ZrCoPt2 (I4/mmm) by r2SCAN + spin-orbit coupling → orbital moments (spins along c, Zr) -0.003 μB, orbital moments (spins along c, Co) 0.069 μB, orbital moments (spins along a, Co) 0.066 μB, orbital moments (spins along a, Pt) 0.025 μB
ordered Hf0.75Zr0.25Se2 (P-3m1) by r2SCAN+rVV10 → lattice constant a 3.762 Å, lattice constant c 24.80 Å, density 6.876 g/cm³, mean distance to the nearest neighbour 2.675 Å, shortest distance from Hf to its first shell of neighbours 2.671 Å, longest distance from Hf to its first shell of neighbours 2.671 Å
CsUI6 (R-3) by r2SCAN+U → electron mass (in the ab plane) 6.8 m_e, electron mass (along c) 4.7 m_e
RuO2 (P42/mnm) by r2SCAN → shear modulus 109 GPa, Young's modulus 288 GPa, Poisson ratio 0.32, density 7.03 g/cm³, hydrostatic bulk modulus 260 GPa, universal anisotropy index 2.8 [experiment: density 6970 kg/m³ (tetragonal, 298 K), bulk modulus 270 GPa]